Computed values

Task: estimate the DFT (r2SCAN) result for AuY4S2 (Cmcm, orthorhombic).
Answer: magnetization M 0.00 Bohr magnetons per atom

Q: What does hybrid DFT (HSE06) give for AlY3O6 (R-3, rhombohedral)?
A: The magnetization M is 0.00 Bohr magnetons per atom.

Task: estimate the DFT (r2SCAN) result for SnCo6Y12 (Im-3, cubic).
Answer: magnetization M 0.03 Bohr magnetons per atom

Q: What does DFT (r2SCAN) give for Al3CuTi2 (R-3m, rhombohedral)?
A: The magnetization M is 0.30 Bohr magnetons per atom.

Q: What does GAM give for RhFeZr2 (P4/mmm, tetragonal)?
A: The magnetization M is 0.33 Bohr magnetons per atom.

Task: estimate the DFT (r2SCAN) result for HfBeO3 (R-3c, rhombohedral).
Answer: magnetization M 0.00 Bohr magnetons per atom

Task: estimate the r2SCAN+rVV10 result for VNa3Se4 (Pna2_1, orthorhombic).
Answer: magnetization M 0.00 Bohr magnetons per atom

Task: estimate the r2SCAN+U result for RbNiCl3 (rubidium nickel trichloride) (P6_3/mmc, hexagonal).
Answer: magnetization M 0.00 Bohr magnetons per atom

Q: What does DFT (PBEsol) give for USb2 (uranium diantimonide) (P4/nmm, tetragonal) (+1% uniaxial deformation along [100])?
A: The magnetization M is 0.00 Bohr magnetons per atom.

Task: estimate the DFT (r2SCAN) result for MnYNa2Se4 (P2/m, monoclinic).
Answer: magnetization M 0.50 Bohr magnetons per atom

Q: What does r2SCAN+U give for CrZnNaCl6 (P-31c, trigonal)?
A: The magnetization M is 0.00 Bohr magnetons per atom.

Q: What does DFT (r2SCAN) give for CaCs2GeCl6 (Fm-3m, cubic)?
A: The magnetization M is 0.00 Bohr magnetons per atom.